Calculated properties

compound	space group	method	result
cotunnite (Cl$_2$Pb)	Pnma	PET-OMAD-S (machine-learned potential)	volume of the conventional unit cell (12 atoms) 307.7 Å³
Mg$_2$P$_2$Se$_6$	C2/m	hybrid DFT (HSE06)	cell volume 537.4 Å³; number of formula units Z 2